DFT results

We ran r2SCAN meta-GGA on tetragonal ScIn(PO₄)₂ in I-4m2 and found that its unit cell volume is 258.0 Å³, its number of atoms in the cell is 24 and its volume per atom is 10.75 Å³. We ran r2SCAN meta-GGA on orthorhombic YScPd in Pnma and found that its unit cell volume (Z = 4) is 274.8 Å³ and its volume per atom is 22.90 Å³. We ran SevenNet-0 (machine-learned potential) on LaYO3 in P3m1 and found that its unit cell volume (5 atoms) is 76.48 Å³. When Ca2MgIn3 in Fmmm is calculated with r2SCAN meta-GGA, the unit cell volume (Z = 8) is 1289 Å³. When Cu2TeBr6 in R-3 is calculated with r2SCAN+rVV10, the unit cell volume (hexagonal axes) is 748.2 Å³ and the number of atoms in the cell is 27. When orthorhombic ScHfN in Cmmm is calculated with r2SCAN meta-GGA, the unit cell volume is 185.4 Å³, the number of atoms in the cell is 12 and the volume per atom is 15.45 Å³. When monoclinic Fe₂Ir in C2/m is calculated with GGA-PBEsol (remark: doubtful: it relaxed to a cell whose proportions differ from the given one's by over 8%), the unit cell volume (12 atoms) is 144.1 Å³ and the volume per atom is 12.01 Å³. We ran DFT-LDA on cubic Zn₂Ge in Fm-3m and found that its unit cell volume is 201.6 Å³, its number of formula units Z is 4 and its volume per atom is 16.80 Å³. We ran r2SCAN+D3(BJ) on trigonal ZrTaSe₄ in P-3m1 and found that its unit cell volume is 141.9 Å³ and its number of atoms in the cell is 6. We ran r2SCAN meta-GGA on cubic TiTaFeRu in F-43m and found that its unit cell volume (Z = 4) is 233.3 Å³ and its volume per atom is 14.58 Å³. When Al2In2AsSb3 in Cmm2 is calculated with PET-OMAD-S+D3(BJ) (machine-learned potential), the unit cell volume (16 atoms) is 464.8 Å³. When triclinic SnTiSiGeO₇ in P1 is calculated with GGA-PBEsol, the unit cell volume (Z = 1) is 133.9 Å³. We ran r2SCAN+rVV10 on monoclinic gallium(III) selenide and found that its unit cell volume (20 atoms) is 491.3 Å³. When ullmannite-type IrBiSe is calculated with vdW-DF3-opt1, the unit cell volume is 253.5 Å³ and the number of formula units Z is 4. We ran MACE-MPA-0 (machine-learned potential) on monoclinic Rb₂BiSbO₄ in C2 and found that its unit cell volume is 361.3 Å³ and its number of formula units Z is 2. We ran r2SCAN meta-GGA on NiCu5Al6 in Cmmm and found that its unit cell volume is 303.8 Å³ and its number of formula units Z is 2. We ran PBE+D3 on 3R beta-CuCNS in R3m and found that its unit cell volume (hexagonal axes) is 203.7 Å³, its number of atoms in the cell is 12 and its volume per atom is 16.97 Å³. When tetragonal Na₂Y₂Hg₃ in P4/mmm is calculated with r2SCAN+rVV10, the unit cell volume (14 atoms) is 366.0 Å³. When tetragonal RuCu₃Al₄ in P4/mmm is calculated with MACE-MPA-0 (machine-learned potential), the unit cell volume is 105.4 Å³, the number of formula units Z is 1 and the volume per atom is 13.17 Å³. When tetragonal SnTe₃ in P4/nmm is calculated with r2SCAN+rVV10, the unit cell volume is 253.2 Å³ and the number of formula units Z is 2. We ran r2SCAN meta-GGA on cubic KNa₃Mg₄H₁₂ in Im-3 and found that its unit cell volume is 458.0 Å³ and its number of formula units Z is 2. When Hg2SnSe4 in I-4 is calculated with r2SCAN+rVV10, the unit cell volume is 394.2 Å³ and the number of atoms in the cell is 14. When CdTe (cadmium telluride) is calculated with Stillinger-Weber (force field), the unit cell volume (8 atoms) is 275.4 Å³. When rhombohedral Sn₂Te₂Se in R-3m is calculated with DFT-LDA, the unit cell volume (hexagonal axes) is 418.4 Å³, the number of formula units Z is 3 and the volume per atom is 27.89 Å³.